DFT results

| Formula | Space group | Functional | Remark | Result |
|---|---|---|---|---|
| hexagonal Ir$_{2}$CoS$_{5}$ | P6$_{3}$/mmc, No. 194 | r2SCAN+rVV10 | the magnetic order is undecided | maximum local magnetic moment 0.81 μB; μ_0M_s 0.11 T; abs((N_↑ − N_↓)/(N_↑ + N_↓)) at E$_{F}$ 7 %; energy of the lowest non-ferromagnetic order relative to the ferromagnetic state 2 meV per magnetic atom |
| orthorhombic IrFe$_{2}$Si | Immm, No. 71 | DFT-r2SCAN | - | zz component of the Fe electric-field-gradient tensor in its principal axis system 4.35 ×10²¹ V/m²; quadrupole asymmetry parameter for iron 0.01; zz component of the Si electric-field-gradient tensor in its principal axis system -2.04 ×10²¹ V/m² |